DFT (r2SCAN) run on HfNb3GaC3 [P3m1, No. 156] finished: unit cell volume = 105.1 Å³, number of atoms in the cell = 8
DFT (PBEsol) run on terbium oxide telluride (Tb2O2Te) [I4/mmm, No. 139] finished: volume of the unit cell = 186.8 Å³, number of formula units Z = 2
MS2 run on tungsten diarsenide (WAs2) [I4/mmm, No. 139] finished: cell volume (Z = 2) = 106.5 Å³, volume per atom = 17.75 Å³
DFT (r2SCAN) run on ordered HgSe0.5S0.5 [Cmmm, No. 65] finished: unit cell volume (16 atoms) = 469.0 Å³
r2SCAN+rVV10 run on C6H9N3O5 [P-1, No. 2] finished: volume of the conventional unit cell (Z = 2) = 403.9 Å³
HSE06+D3 run on AlSn2I3Cl4 [P-3, No. 147] finished: cell volume V = 696.2 Å³, number of atoms in the cell = 20
DFT (r2SCAN) run on EuAs2O4I [P4/mmm] finished: cell volume V = 129.6 Å³, number of formula units Z = 1
DFT (PBE) run on SnSi3C4 [P-43m] finished: volume of the conventional unit cell = 94.36 Å³, number of formula units Z = 1